Within r²SCAN, Mn (Cmcm, #63) is found to have a largest sphere-integrated spin magnetisation of 3.84 Bohr magnetons. When Mn (α, I-43m) is measured, the ordered moment is 2.32 μB (for Mn, site I, noncollinear antiferromagnetic state, Freeman-Watson form factor, neutron diffraction).

Within r2SCAN+U+rVV10, Cl5 Cs3 Mn1 (I4/mcm, #140) is found to have a largest sphere-integrated spin magnetisation of 4.30 Bohr magnetons.